{"compound": "melt-quenched amorphous As0.14Sb0.36Se0.5", "method": "r2SCAN+rVV10", "remark": "a learned potential made the glass", "density [g/cm³]": 5.15}
{"compound": "amorphous Si81Mg19 oxynitride with 9% N", "method": "r2SCAN+rVV10", "remark": "a learned potential made the glass", "density [g/cm³]": 2.55}